Computed values

ICl3 [P-1, no. 2]
functional: r2SCAN+rVV10
E above hull: 0.0 meV per atom
cohesive energy per atom: 1.70 eV per atom
density: 3.28 g/cm^3
formation energy with SOC: -0.358 eV per atom
measured: density 3.202 g/cm³, formation enthalpy -178 kJ/mol for I2Cl6 (triclinic)

Pb2HfS4 [Pbam]
functional: r2SCAN+rVV10
E above hull: 28 meV per atom
cohesive energy per atom: 4.74 eV per atom
density: 6.99 g/cm^3
formation energy with SOC: -1.070 eV per atom

ZnNiTiO4 [Imma, no. 74]
functional: r2SCAN+U
E above hull: 18 meV per atom
density: 5.28 g/cm^3

Ca3LaP2N [Immm, no. 71]
functional: r2SCAN meta-GGA
E above hull: 60 meV per atom
cohesive energy per atom: 4.46 eV per atom
density: 3.32 g/cm^3